HSE06 hybrid DFT predicts that the Li_Ga-Sc_Ga associate in wurtzite gallium mononitride (remark: shallow levels aren't counted) has a highest stable charge state of 1 e and a lower limit of the stable charge-state range of -2 e.
r2SCAN+rVV10 gives monoclinic RbSe2Br6 (C2/c, No. 15) a NN Se–Br separation of 2.41 Å and a NN Rb–Br separation of 3.46 Å.
HSE12 predicts that V_Ge (q = 0) (9-fold site) in orthorhombic Hf2TiNi4Ge4 (Immm, No. 71) (33 atoms per supercell) has a density of electronic states g(E) within roughly 0.4 eV on either side of the Fermi level of 0.218 states/eV per atom.
r2SCAN+U predicts that trigonal Na14Mn2O9 (P-3, No. 147) has a net spin moment of 0.40 Bohr magnetons per atom.
r2SCAN meta-GGA predicts that hexagonal Ta2VN3 (P-62c, No. 190) has a heat of formation of -1.27 eV atom⁻¹.
Measurements on MgSiN2 (Pna21) find a thermal conductivity of 21.9 W/(m K) (ceramic). r2SCAN+rVV10 predicts that chalcopyrite MgSiN2 (I-42d) (temperature: 300) has a lattice thermal conductivity κ_L in the c direction at 300 K from the phonon BTE with the r2SCAN functional of 59.38 W/m-K.
r2SCAN + SOC predicts that tetragonal Li10Mg4O9 (P4_2/nmc, No. 137) has a SOC-induced valence-band spin splitting of 0.00 meV, a spin-splitting parameter α of the valence band of 0.00 eV Å, a CB spin splitting of 0.00 meV and a spin-splitting parameter α of the conduction band of 0.00 eV Å.
DFT (PBEsol) gives BaPdZnSi (R3m) a volume of 22.8 Å^3/atom.
r2SCAN+rVV10 with HSE06 band edges gives a tetragonal InGaSb2(100) [zincblende (110)]/rhombohedral BaTiO3(11-20) stack, lattice match 2 a valence band offset of the film with respect to the substrate of 3.05 eV and a conduction band offset of the film with respect to the substrate of -0.507 eV.
r2SCAN with HSE06 band edges gives V on Mg's site in CuMg2AlSe4 (I-42m) (remark: further charges may be stable) a ZPL for capture of a valence-band hole (initial charge state 0) of 1.41 eV, a reorganisation energy λ for hole capture by a centre of charge 0 of 0.35 eV, a mean phonon energy of the q → q + 1 hole-capture transition with q = 0 of 24 meV, a Huang–Rhys factor S (lower bound, hole capture, q = 0) of 14.5, a classical barrier for nonradiative hole capture in charge state 0 of 0.79 eV and a PL band maximum ħω_max for radiative capture of a VBM hole in charge state 0 of 1.06 eV.
N12 predicts that Hf3RhCo2 (P4/mmm) has a net spin moment of 0.22 Bohr magnetons per atom.
HSE06 hybrid DFT gives trigonal LaSnSbO6 (P312, No. 149) a computed smallest direct band-gap energy E_g,dir of 5.18 eV, a computed band gap with SOC of 5.03 eV and a computed lowest direct energy gap with spin–orbit effects of 5.15 eV.
r2SCAN with HSE06 band edges gives Pm on Ba's site in Ba5V3O12F (P63/m) (site 4f at 1/3 2/3 0.0) (remark: further charges may be stable) a number of unpaired non-4f electrons (q = +1) of 0.00 and a number of unpaired non-4f electrons (q = 0) of 1.
r2SCAN+rVV10 gives CaYAgTe2Se (Cmcm) an E(VB) − E(VB−1) of 0.03 eV.
BEEF-vdW predicts that trigonal TiSTe (P3m1, No. 156) has a density of electronic states g(E) within roughly 0.2 eV on either side of the Fermi level of 0.501 states/eV per atom.
r2SCAN+rVV10 predicts that triclinic C22H18Cu4I4N4S2 (P-1, No. 2) has an elastic tensor component C11 of 28.5 GPa, an elastic tensor component C12 of 12.9 GPa, an elastic tensor component C13 of 4.7 GPa, an elastic tensor component C22 of 22.8 GPa, an elastic tensor component C23 of 10.4 GPa and an elastic tensor component C33 of 24.9 GPa.
r2SCAN+rVV10 with HSE06 band edges predicts that V_Te in orthorhombic CsErCdTe3 (Cmcm, No. 63) (8f (0, 0.38, 0.54)) (remark: further charges may be stable) has a zero-phonon line energy E_ZPL for capture of an electron by the defect with charge +1 of 1.66 eV, a relaxation energy for electron capture in charge state +1 of 0.69 eV, a mean energy of the phonons coupled to electron capture by a center of charge +1 of 12 meV, a Huang–Rhys factor (lower bound) for electron capture in the +1 charge state of 59.6, a classical energy barrier to non-radiative electron capture by the defect in charge state +1 of 0.34 eV and a luminescence band maximum for radiative capture of an electron by the defect with charge +1 of 0.97 eV.
DFT-LDA predicts that orthorhombic TiSi2C3 (Pmm2, No. 25) (remark: doubtful: it includes the strain energy of another functional's geometry) has a heat of formation of -0.08 eV atom⁻¹.
r2SCAN on a learned potential's paths gives S migration by the interstitial mechanism in Cd3BeS4 (I-42m) (path: the easiest that leads in all three directions) an energy barrier for 3D migration of 0.76 eV.
HSE06 + SOC gives the Al0.625In0.375P/Al0.25In0.75P interface on a (001) GaAs substrate a conduction band offset of the second layer with respect to the first layer of 0.126 eV, a valence band offset of the first layer with respect to the second layer of -0.265 eV, a computed band gap E_g of the first layer of 2.141 eV and a computed band gap E_g of the second layer of 2.002 eV.
r2SCAN meta-GGA predicts that orthorhombic Mg6IrPt5 (Cmmm, No. 65) has a lightness (L*) of 84, a redness (a*) of 2, a b* of 4 and a C* of 4.
r2SCAN meta-GGA predicts that cotunnite-type SrH2 (Pnma) (at 300 K) has a lattice contribution to the thermal conductivity of 8.8 W/m-K, an isotopically pure lattice thermal conductivity of 8.9 W/m-K, a lattice thermal conductivity at a grain size of 100 nm of 6.2 W/m-K, a lattice component of thermal diffusivity of 5.6 mm²/s, a constant-volume heat capacity of 1.55 MJ/(m³ K) and a heat-capacity-weighted anharmonic linewidth-to-frequency ratio in percent of 2.9.
r2SCAN meta-GGA gives TbPdGa (Pnma) an elastic tensor component C11 of 130 GPa, an elastic tensor component C12 of 66.3 GPa, an elastic tensor component C13 of 81.4 GPa, an elastic tensor component C22 of 172 GPa, an elastic tensor component C23 of 96.9 GPa and an elastic tensor component C33 of 153 GPa.
r2SCAN meta-GGA predicts that trigonal CaScAu2Ga2 (P-3m1, No. 164) (under 2 GPa pressure) has a volume of 19.6 Å^3/atom.